Simulation summary

## orthorhombic CuAg2NaCl5 [Cmc21]
r2SCAN+U+rVV10 results
Vzz at the Na nucleus: 0.33 ×10²¹ V/m²
(Vxx − Vyy)/Vzz at the Na site: 0.07
magnitude of CQ(Na): 0.824 MHz
highest ν_NQR(Na): 0.412 MHz
Vzz at the Cu nucleus: -13.3 ×10²¹ V/m²
(Vxx − Vyy)/Vzz at the Cu site: 0.43

## monoclinic InTe2Se [P21/m]
r2SCAN+rVV10 results
Vzz at the In nucleus: -13.2 ×10²¹ V/m²
(Vxx − Vyy)/Vzz at the In site: 0.41
magnitude of CQ(In): 247 MHz
highest ν_NQR(In): 40.7 MHz
Vzz at the Se nucleus: -9.41 ×10²¹ V/m²
(Vxx − Vyy)/Vzz at the Se site: 0.91

## tetragonal Zn2Pt2Sr [I4/mmm]
r²SCAN results
Vzz at the Sr nucleus: 4.95 ×10²¹ V/m²
(Vxx − Vyy)/Vzz at the Sr site: 0.00
magnitude of CQ(Sr): 36.5 MHz
highest ν_NQR(Sr): 6.08 MHz
Vzz at the Zn nucleus: 1.30 ×10²¹ V/m²
(Vxx − Vyy)/Vzz at the Zn site: 0.00

## monoclinic CuAgBaCl5 [C2/c]
r2SCAN+U+rVV10 results
Vzz at the Ag nucleus: -4.32 ×10²¹ V/m²
(Vxx − Vyy)/Vzz at the Ag site: 0.37
Vzz at the Ba nucleus: 8.08 ×10²¹ V/m²
(Vxx − Vyy)/Vzz at the Ba site: 0.12
magnitude of CQ(Ba): 46.1 MHz
highest ν_NQR(Ba): 23.1 MHz

## rhombohedral Ca2S [R-3m]
r2SCAN+rVV10 results
Vzz at the S nucleus: 0.67 ×10²¹ V/m²
(Vxx − Vyy)/Vzz at the S site: 0.00
magnitude of CQ(S): 1.12 MHz
highest ν_NQR(S): 0.562 MHz

## monoclinic Bi2AuSb2 [C2/m]
r2SCAN+rVV10 results
Vzz at the Bi nucleus: 3.98 ×10²¹ V/m²
magnitude of CQ(Bi): 40.6 MHz
highest ν_NQR(Bi): 6.76 MHz
Vzz at the Sb nucleus: -6.89 ×10²¹ V/m²
(Vxx − Vyy)/Vzz at the Sb site: 0.18

## orthorhombic FeCr5V6 [Immm]
r²SCAN results
Vzz at the Fe nucleus: 0.57 ×10²¹ V/m²
(Vxx − Vyy)/Vzz at the Fe site: 0.49

## orthorhombic CdCaRbF6 [Imma]
r²SCAN results
Vzz at the Rb nucleus: -2.64 ×10²¹ V/m²
(Vxx − Vyy)/Vzz at the Rb site: 0.22
magnitude of CQ(Rb): 8.54 MHz
highest ν_NQR(Rb): 4.30 MHz
Vzz at the Ca nucleus: -4.57 ×10²¹ V/m²
(Vxx − Vyy)/Vzz at the Ca site: 0.10

## rhombohedral GaNi8Ca3 [R3m]
r²SCAN results
Vzz at the Ga nucleus: -0.66 ×10²¹ V/m²
(Vxx − Vyy)/Vzz at the Ga site: 0.00
magnitude of CQ(Ga): 2.72 MHz
highest ν_NQR(Ga): 1.36 MHz

## trigonal BiAgCaCl6 [P-31c]
r2SCAN+rVV10 results
Vzz at the Bi nucleus: 4.94 ×10²¹ V/m²
(Vxx − Vyy)/Vzz at the Bi site: 0.00
magnitude of CQ(Bi): 50.4 MHz
highest ν_NQR(Bi): 8.40 MHz
Vzz at the Cl nucleus: 9.50 ×10²¹ V/m²
(Vxx − Vyy)/Vzz at the Cl site: 0.80

## Pd3PtAg [C2/m]
r²SCAN results
Vzz at the Ag nucleus: 1.65 ×10²¹ V/m²

## triclinic TiSe2I2 [P-1]
r2SCAN+rVV10 results
Vzz at the Ti nucleus: 1.49 ×10²¹ V/m²
(Vxx − Vyy)/Vzz at the Ti site: 0.48
magnitude of CQ(Ti): 8.90 MHz
highest ν_NQR(Ti): 1.86 MHz

## monoclinic Ag2Ba3S4 [C2/m]
r2SCAN+rVV10 results
Vzz at the Ag nucleus: 4.09 ×10²¹ V/m²
(Vxx − Vyy)/Vzz at the Ag site: 0.74

## Pd2CuAl [P4/mmm]
r²SCAN results
Vzz at the Pd nucleus: -7.81 ×10²¹ V/m²
(Vxx − Vyy)/Vzz at the Pd site: 0.41
magnitude of CQ(Pd): 125 MHz
highest ν_NQR(Pd): 36.3 MHz
Vzz at the Cu nucleus: -3.19 ×10²¹ V/m²
(Vxx − Vyy)/Vzz at the Cu site: 0.00

## monoclinic CuPbRbBr4 [P21/m]
r2SCAN+rVV10 results
Vzz at the Cu nucleus: 1.42 ×10²¹ V/m²
(Vxx − Vyy)/Vzz at the Cu site: 0.66
magnitude of CQ(Cu): 7.57 MHz
highest ν_NQR(Cu): 4.05 MHz

## monoclinic AgSrSbTe3 [P21/m]
r2SCAN+rVV10 results
Vzz at the Ag nucleus: 3.28 ×10²¹ V/m²
(Vxx − Vyy)/Vzz at the Ag site: 0.06
Vzz at the Sr nucleus: 2.59 ×10²¹ V/m²
(Vxx − Vyy)/Vzz at the Sr site: 0.12
magnitude of CQ(Sr): 19.1 MHz
highest ν_NQR(Sr): 3.18 MHz